Simulation summary

Q: What does r2SCAN meta-GGA give for Ga3O3(PO4) (R3m)?
A: The unit cell volume (hexagonal axes, Z = 3) is 364.7 Å³ and the volume per atom is 11.05 Å³.

Task: estimate the r2SCAN meta-GGA result for MgAl (Pmmm).
Answer: unit-cell volume (2 atoms) 37.71 Å³ and volume per atom 18.86 Å³